Simulation summary

At the r²SCAN level, NbTiO$_{4}$ in Cmmm shows a formation enthalpy of -3.04 eV atom⁻¹.
At the r²SCAN level, hafnium indium carbide in R3m shows an electron-phonon resistivity at 300 K of 12.5 μΩ cm. When Hf2InC (211 MAX phase, P63/mmc) is measured, the resistivity is 55 μΩ cm (300 K).
At the HSE06 + spin-orbit coupling level, MgS/Hg0.25Mg0.75S on GaAs(001) shows a band offset CBM(Hg$_{0.25}$Mg$_{0.75}$S) − CBM(MgS) of -1.024 eV, a band offset VBM(MgS) − VBM(Hg$_{0.25}$Mg$_{0.75}$S) of -0.631 eV, a calculated bandgap of MgS of 4.534 eV and a calculated bandgap of Hg$_{0.25}$Mg$_{0.75}$S of 2.880 eV.
According to OFR2, AuKRbAs in P2$_{1}$/m has a formation enthalpy of -0.53 eV atom⁻¹.
At the r²SCAN level, Sm$_{2}$BaO$_{4}$ in Pnma (at 300 K) shows a median speed of heat-carrying phonons along the lowest-κ direction of 1.9 km s⁻¹ and a median τ of heat-carrying phonons along the direction of lowest κ of 18 ps.
At the HSE06+D3 level, FeO$_{4}$ in I-42m (at 6 GPa) (remark: doubtful: two programs disagree under rVV10) shows a calculated bandgap of 1.28 eV.
According to PBEsol + spin-orbit coupling, Sc$_{4}$Sb$_{3}$Se in Cmmm has a transition temperature T$_{c}$ calculated with μ* set to 0.10 of 0.00 K and a transition temperature T$_{c}$ calculated with μ* set to 0.16 of 0.00 K.
According to r2SCAN+rVV10, the BaPr2CuO5 (101) surface in P4/mbm (remark: 4f levels left out) has a surface ionisation energy of 3.55 eV.
According to r²SCAN, ordered Ta$_{0.1}$Nb$_{0.9}$ in P4/mmm (-1% biaxial strain in the (001) plane) has an out-of-plane strain ε$_{⊥}$ for the (001) orientation of 1.238 %.
At the r²SCAN level, Na2TlGaSe6 in Cm (remark: doubtful: the gap is so narrow that the bands may be inverted) shows an average electron effective mass of 0.17 mₑ.
According to r2SCAN+rVV10, Na$_{3}$Li(SO$_{4}$)$_{2}$·6H$_{2}$O in R3c has an elastic stiffness constant C$_{33}$ of 62.3 GPa, an elastic stiffness constant C$_{44}$ of 15.3 GPa and an elastic stiffness constant C$_{66}$ of 17.6 GPa.
According to r²SCAN, MoNd$_{2}$C$_{2}$ in P4$_{2}$/mnm has an average net Bader charge per Nd atom of 1.31 e, an average net Bader charge per Mo atom of 0.80 e and an average net Bader charge per C atom of -1.72 e.
According to r2SCAN+rVV10 with HSE06 band edges, Fm-3m NaBr(100) on F-43m ZnTe(110) has a band offset VBM(NaBr) − VBM(ZnTe) of -2.26 eV and a band offset CBM(NaBr) − CBM(ZnTe) of 1.05 eV.
At the HSE06 level, MoW$_{2}$Te$_{2}$Se$_{4}$ in P3m1 shows a calculated bandgap of 1.15 eV.
At the HSE06 + spin-orbit coupling level, GaAs/In0.8125Ga0.1875P on GaAs0.75Sb0.25(001) shows a band offset CBM(In$_{0.8125}$Ga$_{0.1875}$P) − CBM(GaAs) of 0.036 eV, a band offset VBM(GaAs) − VBM(In$_{0.8125}$Ga$_{0.1875}$P) of 0.491 eV, a calculated bandgap of GaAs of 1.011 eV and a calculated bandgap of In$_{0.8125}$Ga$_{0.1875}$P of 1.538 eV.
According to r2SCAN+rVV10, ScY$_{5}$Sb$_{6}$ in C2/m (remark: metallic, and in good metals electrons carry most of the heat) has a ratio of bulk to shear moduli (K/G) of 1.63, a longitudinal wave velocity of 4.54 km s⁻¹, a transverse wave speed c$_{T}$ of 2.64 km s⁻¹, a Debye velocity of 2.92 km s⁻¹, a Debye temperature T$_{D}$ of 284 K and a minimum lattice thermal conductivity κ$_{min}$ of 0.58 W m⁻¹ K⁻¹.
At the r²SCAN level, MoW$_{5}$ in Cmmm shows a shear modulus of 156 GPa, a Young modulus of 401 GPa, a Poisson's ratio of 0.29, a ρ of 17.7 g cm⁻³, a bulk modulus −V(∂P/∂V) of 312 GPa and a universal anisotropic index of 0.05.
At the r2SCAN+rVV10 level, cupric tetrafluoroborate in C2/m shows a net magnetic moment μ of 0.09 μB per atom.
According to r²SCAN, Ba(BrO$_{3}$)$_{2}$·H$_{2}$O in C2/c has a shear modulus of 13 GPa and a Young modulus of 35 GPa.
According to r²SCAN, a VSi$_{2}$ contact to AlGaN$_{2}$ (000-1) has an interfacial energy γ of 1.23 J/m2.
According to r2SCAN+rVV10 shifted to the HSE06 gap, CdSb2Se4 in C2/m has a RI (long-wavelength limit) of 3.46, an ion-clamped dielectric constant of 12.0, a n(589 nm) of 4.35, a long-wavelength birefringence of 0.353, an optical anisotropy Δn (589 nm) of 1.276 and an absorption threshold for vertical transitions at α = 1 μm⁻¹ of 1.41 eV.
According to MS0, the (100) ZnAu$_{2}$Ca$_{2}$ surface in P4/mbm (7.3 Å film) has a vacuum work function of 2.75 eV.
According to r²SCAN, Cu$_{2}$SeF in C2/m has a wavelength of the dip in R(λ) of 420 nm and a reflectivity at the dip of 12 %.
According to r²SCAN, Ir$_{3}$S$_{4}$ in C2/m has a shear modulus of 96.8 GPa, a Young modulus of 247 GPa, a Poisson's ratio of 0.28, a ρ of 10.4 g cm⁻³, a bulk modulus −V(∂P/∂V) of 185 GPa and a universal anisotropic index of 0.21.
At the r2SCAN with HSE06 band edges level, a Ca-site vacancy (V$_{Ca}$) in dicalcium aluminate in Fmmm (remark: further charges may be stable) shows a zero-phonon line for electron capture in charge state -1 of 3.76 eV, an E$_{rel}$ (e⁻ capture at q = -1) of 1.10 eV, a mean energy of the phonons coupled to electron capture by a center of charge -1 of 70 meV, a lower limit on the Huang–Rhys factor for electron capture by a center of charge -1 of 15.7, a classical electron capture barrier for charge state -1 of 1.61 eV and a PL band maximum ħω_max for radiative capture of a CBM electron in charge state -1 of 2.66 eV.
According to r²SCAN, FeMn$_{2}$CrN in P4/mmm has an imaginary dielectric function ε$_{2}$ (interband only) at 0.5 eV of 41, an imaginary dielectric function ε$_{2}$ (interband only) at 0.75 eV of 26, an imaginary dielectric function ε$_{2}$ (interband only) at 1 eV of 27, an imaginary dielectric function ε$_{2}$ (interband only) at 1.25 eV of 23, an imaginary dielectric function ε$_{2}$ (interband only) at 1.5 eV of 18 and an imaginary dielectric function ε$_{2}$ (interband only) at 2 eV of 18.
At the r2SCAN+rVV10 level, Pnnm FeAs2(010) on I4/m CsAgO(101), fit 3 shows a work per unit area to separate the interface into two free surfaces of 0.337 J/m2, a shortest interatomic distance across the interface of 3.46 Å and an interface dipole of 2.48 eV.
At the r²SCAN level, HfTiNbRh in P4mm shows a hyperbolic window width of 0.00 eV and a mean ε2 over 800–2500 nm (interband only, no Drude term) of 53.
At the r²SCAN level, GaHgSbTe in R3m shows a MFP below which phonons contribute 50% of κ$_{lat}$ at 300 K (r²SCAN, BTE) of 15.7 nm and a fractional four-phonon contribution to the inverse lifetime of heat-carrying phonons at 300 K from Boltzmann transport theory at the r2SCAN level of 26.9 %.
According to r²SCAN, CuPt$_{2}$Pd in R-3m has a Pd atomic magnetic moment μ(Pd) of 0.38 μB, a Pt atomic magnetic moment μ(Pt) of 0.14 μB and a Cu atomic magnetic moment μ(Cu) of 0.06 μB.
At the r²SCAN level, Zn$_{3}$Ti$_{3}$C in Fd-3m shows a titanium 3d density of states at the Fermi energy per eV per titanium atom of 1.00, a zinc 3d density of states at the Fermi energy per eV per zinc atom of 0.014 and a carbon 2p density of states at the Fermi energy per eV per carbon atom of 0.056.
According to r2SCAN+U+rVV10, MnHgRbBr$_{5}$ in C2/c has a ΔE to next VB (same spin) of 0.00 eV.